First-principles data

La2MoO6 (lanthanum molybdenum oxide) (R-3) by r²SCAN → unit cell volume (hexagonal axes) 383.4 Å³, number of formula units Z 3
TaO3CN (Pc) by rVV10 → unit cell volume 180.6 Å³, number of formula units Z 2
ErPdSb (F-43m) by r²SCAN → unit cell volume (12 atoms) 276.8 Å³
CaZnO2 (calcium zinc oxide) (I4_1/amd) by GGA-PBEsol → unit cell volume (16 atoms) 186.7 Å³
Ag2MgSiS2Se2 (C2) by HSE → unit cell volume (Z = 2) 375.1 Å³
Tl4SClF (P21/m) by r2SCAN+rVV10 → unit cell volume (14 atoms) 388.9 Å³
AgCuSn intermetallic (I4/mmm) by r²SCAN → unit cell volume (Z = 4) 220.9 Å³
In2CoNiSn2 intermetallic (R3m) by BEEF-vdW → unit cell volume (hexagonal axes) 369.3 Å³, number of atoms in the cell 18
Li2MnBr4 (lithium manganese bromide) (Cmmm) by r2SCAN+U → unit cell volume 334.9 Å³, number of atoms in the cell 14, volume per atom 23.92 Å³
aluminum niobate (P-4m2) by SevenNet-0 (machine-learned potential) → unit cell volume 60.30 Å³, number of atoms in the cell 6
MoNbAl6 intermetallic (Cmmm) by DFT-LDA → unit cell volume (16 atoms) 239.5 Å³
Sn2GeSeTe2 (P3m1) by GGA-PBEsol → unit cell volume (6 atoms) 166.9 Å³
copper(I) iodide (C2/m) by r2SCAN+D3(BJ) → unit cell volume 238.2 Å³, number of atoms in the cell 8
PdNiIn2 (P4/mmm) by r²SCAN → unit cell volume 65.11 Å³, number of atoms in the cell 4, volume per atom 16.28 Å³
GaAlO3 (R3c) by GGA-PBEsol → unit cell volume (hexagonal axes, 30 atoms) 275.3 Å³
Ca3CN2S2 (C2/m) by r²SCAN → unit cell volume (32 atoms) 602.2 Å³